Calculated properties

crystal & space group & theory & result \\
\hline
monoclinic YInN₂ & #8 & GGA-PBEsol & cell volume 322.3 Å³; number of formula units Z 6; volume per atom 13.43 Å³ \\
trigonal Co₃Si₂O₅(OH)₄ & #157 & r²SCAN+U+rVV10 & cell volume 178.4 Å³; number of formula units Z 1 \\
hexagonal Zn₂Co₃O₈ & #186 & r²SCAN & cell volume (26 atoms) 254.3 Å³ \\
tetragonal Nb₄VN₅ & #87 & GGA-PBEsol & cell volume 203.1 Å³; number of formula units Z 2; volume per atom 10.16 Å³ \\